{"compound": "AlFeCu2Sr2O7", "space_group": "Ima2", "method": "r2SCAN+U shifted to the HSE06 gap", "static index of refraction (electronic only)": 2.06, "high-frequency dielectric constant": 4.26, "n(589 nm)": 2.17, "birefringence Δn at long wavelengths": 0.238, "optical anisotropy Δn (589 nm)": 0.332, "Abbe no.": 12}
{"compound": "AcRhSbO", "space_group": "P4/nmm", "system": "121Sb Mössbauer spectrum", "method": "r2SCAN meta-GGA", "δ(Sb) relative to InSb [mm/s]": 1.18, "quadrupolar coupling constant at the Sb nucleus [mm/s]": 2.02, "principal component of the electric field gradient at the antimony site [×10²¹ V/m²]": -4.61, "Sb-site field-gradient asymmetry parameter": 0.00}
{"compound": "SnHf2N", "space_group": "R3m", "method": "DFT (PBEsol)", "ΔEf [eV atom⁻¹]": -1.14}
{"compound": "InLaTe2", "space_group": "Amm2", "system": "free holes", "method": "HSE06 + spin-orbit coupling", "peak τ-scaled power factor σS²/τ at 300 K [×10¹⁰ W/(m K² s)]": 6.7, "peak τ-scaled power factor σS²/τ at 600 K [×10¹⁰ W/(m K² s)]": 26, "peak τ-scaled power factor σS²/τ at 900 K [×10¹⁰ W/(m K² s)]": 52}
{"compound": "orthorhombic HfSi(110)/SiC(110) (F-43m) interface", "method": "r2SCAN+rVV10", "remark": "this method failed a lab check: work of separation", "work of separation [J/m^2]": 3.02}
{"compound": "HfScN2", "space_group": "R-3m", "method": "DFT (PBEsol)", "incompressibility [GPa]": 245}
{"compound": "In8Y", "space_group": "I4/mmm", "method": "r2SCAN meta-GGA", "atomic volume [Å^3/atom]": 25.7}
{"compound": "Ir3S8", "space_group": "R-3", "system": "(0001) surface", "method": "r2SCAN+rVV10", "surface energy γ [J/m^2]": 1.18}
{"compound": "Bi2In8Ag", "space_group": "C2/m", "method": "r2SCAN meta-GGA", "ρλ figure of merit along the worst transport axis [×10⁻¹⁶ Ω m²]": 16.8}
{"compound": "ZnV", "space_group": "P4/mmm", "method": "r2SCAN meta-GGA", "remark": "The state that began with all its spins parallel has lost its moments, and lies 176 meV per spin above this order in r2SCAN, which is far less than parallel spins do in the model. So its spins don't follow the model, and none of these values can be relied on", "average spin moment per V atom including induced moments [μB]": 1.74}
{"compound": "Nb2V2Ge3", "space_group": "R-3m", "system": "at the lattice parameters of Ti2Nb2Ge3", "method": "r2SCAN meta-GGA", "magnetic moment [μB/atom]": 0.47}
{"compound": "Na2Sc2TcO6", "space_group": "C2/m", "method": "r2SCAN meta-GGA", "average spin moment per Tc atom including induced moments [μB]": 3}